Computed values

trigonal K3 Mo2 Na1 O8 [P$\bar{3}$m1, No. 164]; PBEsol (remark: doubtful); direction-averaged hole mass m$_{h}$ (harmonic mean): 4.367 m0
rhombohedral K1 Pb3 [R$\bar{3}$m, No. 166]; r2SCAN (remark: doubtful); average DOS within approximately ±0.4 eV of the Fermi level: 0.488 states/eV per atom